DFT results

Ti2CCl2 (R-3m) by r2SCAN+rVV10 → volume of the conventional unit cell (hexagonal axes) 231.8 Å³, number of formula units Z 3